Within r2SCAN+rVV10, H14SiC4N2F6 (P-1, #2) is found to have a volume of the unit cell (27 atoms) of 212.5 Å³ and a volume per atom of 7.870 Å³. Pd2B (Pnnm, #58) was studied in r2SCAN+rVV10, where its unit cell volume equals 75.30 Å³ and its number of formula units Z equals 2. Ge3Sn3N8 (Pm) was studied in DFT-PBEsol, where its volume of the conventional unit cell equals 201.2 Å³ and its number of formula units Z equals 1. LuNa3Cl6 (R-3, #148) was studied in PET-OMAD-S (machine-learned potential), where its volume of the conventional unit cell (hexagonal axes, 30 atoms) equals 770.1 Å³. Within PET-OMAD-S (machine-learned potential), Cd2In3AlO8 (R-3m) is found to have a unit-cell volume (hexagonal axes, 42 atoms) of 546.0 Å³. ordered Hf0.75Ti0.25O2 (P-43m, #215) was studied in DFT-PBEsol, where its conventional cell volume equals 126.1 Å³, its number of atoms in the cell equals 12 and its volume per atom equals 10.51 Å³. LaKO2 (P63/mmc, #194) was studied in DFT (r2SCAN), where its conventional cell volume equals 149.1 Å³, its number of atoms in the cell equals 8 and its volume per atom equals 18.64 Å³. Within PET-OMat-S (machine-learned potential), Mn11FePt4Pd2Ni2 (I4mm) (remark: doubtful: it relaxed to a cell whose proportions differ from the given one's by over 8%) is found to have a unit-cell volume of 557.1 Å³, a number of atoms in the cell of 40 and a volume per atom of 13.93 Å³. GaPd2Mg (P63/mmc, #194) was studied in DFT (r2SCAN), where its unit-cell volume (Z = 2) equals 132.2 Å³. ordered SnS0.5Se0.5 (P21/c, #14) was studied in rev-vdW-DF2, where its conventional cell volume equals 417.9 Å³ and its number of atoms in the cell equals 16. Ni3Te2 (Cmcm, #63) was studied in DFT-PBEsol, where its conventional cell volume equals 318.6 Å³ and its number of formula units Z equals 4. Within DFT (r2SCAN), Au8PtPd2 (C2/m, #12) is found to have a unit-cell volume (Z = 2) of 369.2 Å³. Within PET-MAD-S 1.6 (machine-learned potential), TiMoSe4 (Cmmm, #65) is found to have a conventional cell volume of 267.7 Å³ and a number of formula units Z of 2. Within DFT (r2SCAN), ZnCu2RhSc4 (R-3m, #166) is found to have a unit-cell volume (hexagonal axes) of 413.8 Å³ and a number of formula units Z of 3. Within DFT-PBEsol, GeSi2O6 (C222, #21) is found to have a conventional cell volume (18 atoms) of 263.8 Å³ and a volume per atom of 14.66 Å³. CsCl-type RuTi was studied in SCAN, where its cell volume V equals 28.32 Å³ and its number of formula units Z equals 1. In4SiGe3O14 (R-3m) was studied in MACE-MPA-0 (machine-learned potential), where its unit cell volume (hexagonal axes) equals 703.2 Å³ and its number of formula units Z equals 3. In2Ga2AsBi3 (Pmm2, #25) was studied in N12, where its cell volume V (8 atoms) equals 262.8 Å³. PtSnTaS6 (P3m1, #156) was studied in r2SCAN+rVV10, where its unit cell volume equals 185.3 Å³, its number of atoms in the cell equals 9 and its volume per atom equals 20.59 Å³. Within DFT (LDA), Ti6Pd16Al7 (Fm-3m) is found to have a unit cell volume (Z = 4) of 1691 Å³. Within PBE+D3(BJ), In2TeSe (R3m, #160) is found to have a cell volume V (hexagonal axes) of 385.3 Å³ and a number of formula units Z of 3. Zn2TiSb (I-4m2, #119) was studied in DFT (r2SCAN), where its cell volume V (Z = 2) equals 135.6 Å³ and its volume per atom equals 16.95 Å³. Within DFT (r2SCAN), TlAg2CuF8 (I-4) is found to have a unit cell volume of 317.8 Å³, a number of atoms in the cell of 24 and a volume per atom of 13.24 Å³. Within DFT (r2SCAN), Al4Mo2Sm (I4/mmm, #139) is found to have a unit cell volume (Z = 2) of 244.9 Å³ and a volume per atom of 17.49 Å³.